DFT results

According to HSE, the F(O) defect in low-temperature monoclinic bismuth phosphate (on the 4e position, fractional coordinates 0.41, 0.2, 0.12) has an ε(−1/+1) − Ev of 4.36 eV and an Ec − ε(−1/+1) of 0.97 eV.

At the r²SCAN shifted to the HSE06 gap level, Cs2Te2O5 (space group Pbca) shows a refractive index in the long-wavelength limit of 1.89, a clamped-ion dielectric permittivity ε(∞) of 3.58, an index of refraction n for 589 nm light of 1.95, a birefringence Δn at long wavelengths of 0.082, a birefringence value (Δn) at λ = 589 nm of 0.108 and an Abbe number of 20.

According to r²SCAN, the cubic Sr2Ru2O7 (1 1 1) surface (space group Fd-3m) has a surface energy σ of 0.93 J/m2.

At the MS0 level, Ag3Al (space group P63/mmc) shows a N(E) within ~0.2 eV of EF of 0.281 states/eV per atom.